HfS3Se5Sn3 (space group P3m1), +2% biaxial strain in the (0001) plane / PBEsol / threshold energy for strong absorption (10 per micrometer) 1.643 eV / R at 589 nm 36.88 % / real refractive index (589 nm) 3.803 / optical extinction coefficient at a wavelength of 589 nm 1.015 / real refractive index (193 nm) 1.466 / optical extinction coefficient at a wavelength of 193 nm 2.463
chalcopyrite CuGaSe2 (space group I-42d), +1.6% biaxial strain in the (110) plane, other dimensions held / HSE06 / threshold energy for strong absorption (10 per micrometer) 2.634 eV / R at 589 nm 24.37 % / real refractive index (589 nm) 2.938 / optical extinction coefficient at a wavelength of 589 nm 0.173 / real refractive index (193 nm) 2.377 / optical extinction coefficient at a wavelength of 193 nm 1.673; vs lab value: unstrained CuGaSe2 (chalcopyrite, I-42d): refractive index = 2.8
CdPb3Se4 (space group Amm2), at 3 GPa / HSE06 / threshold energy for strong absorption (10 per micrometer) 1.866 eV / R at 589 nm 48.65 % / real refractive index (589 nm) 5.321 / real refractive index (193 nm) 1.197 / optical extinction coefficient at a wavelength of 193 nm 1.999
hafnium germanate (HfGeO4) (space group C2/m) / HSE06 / threshold energy for strong absorption (10 per micrometer) 6.543 eV / R at 589 nm 8.978 % / real refractive index (589 nm) 1.856 / optical extinction coefficient at a wavelength of 589 nm 0.000 / real refractive index (193 nm) 2.321 / optical extinction coefficient at a wavelength of 193 nm 0.115
Ag2HgSiSSe3 (space group Cm) / HSE06 / threshold energy for strong absorption (10 per micrometer) 2.602 eV / R at 589 nm 22.15 % / real refractive index (589 nm) 2.758 / optical extinction coefficient at a wavelength of 589 nm 0.218 / real refractive index (193 nm) 2.052 / optical extinction coefficient at a wavelength of 193 nm 1.234
CdMgSe2 (space group Amm2), +1% biaxial strain in the (100) plane, other dimensions held / PBEsol / threshold energy for strong absorption (10 per micrometer) 2.750 eV / R at 589 nm 21.74 % / real refractive index (589 nm) 2.727 / optical extinction coefficient at a wavelength of 589 nm 0.214 / real refractive index (193 nm) 2.336 / optical extinction coefficient at a wavelength of 193 nm 1.968
As3Ga7P2Sb2 (space group Cm) / PBEsol / threshold energy for strong absorption (10 per micrometer) 1.712 eV / R at 589 nm 43.03 % / real refractive index (589 nm) 4.336 / optical extinction coefficient at a wavelength of 589 nm 1.404 / real refractive index (193 nm) 0.963 / optical extinction coefficient at a wavelength of 193 nm 2.533